First-principles data

N12 gives InGa₃As₂Bi₂ (Pmm2, no. 25) a unit cell volume (8 atoms) of 229.1 Å³.
DFT-r2SCAN predicts that WO₃ (tungsten(VI) oxide) (Pbcm, no. 57) has a unit cell volume (Z = 4) of 223.3 Å³ and a volume per atom of 13.96 Å³.
DFT-r2SCAN predicts that Y2Cu2Pb (P4/mbm) has a unit cell volume (10 atoms) of 215.9 Å³ and a volume per atom of 21.59 Å³.
rVV10 gives C₄H₁₂Al₂B₁₂Cl₁₂ (P2₁/c, no. 14) a unit cell volume (84 atoms) of 1262 Å³.
r2SCAN+rVV10 gives Rb2ZrF6 (P-3m1) a unit cell volume (Z = 1) of 149.6 Å³.
DFT-r2SCAN gives CaFeSiO5 (C2/c) a unit cell volume (Z = 4) of 352.3 Å³.
DFT-PBE predicts that Ni₂LaGe₂ (I4/mmm, no. 139) has a unit cell volume (Z = 2) of 176.4 Å³ and a volume per atom of 17.64 Å³.
DFT-r2SCAN gives FeSbP (Pmn2₁, no. 31) a unit cell volume (Z = 2) of 96.69 Å³.
DFT (LDA) gives Ru7Co (Fm-3m) a unit cell volume (Z = 4) of 409.5 Å³.
r2SCAN+U gives Mo₂Tl₃F₉ (R3m, no. 160) a unit cell volume (hexagonal axes, 42 atoms) of 750.5 Å³.
DFT-PBEsol predicts that L12 trinickel silicide has a unit cell volume (4 atoms) of 41.47 Å³.
DFT-r2SCAN gives GaZn₃Au₂RhNi₂ (I4mm, no. 107) a unit cell volume of 244.3 Å³ and a number of formula units Z of 2.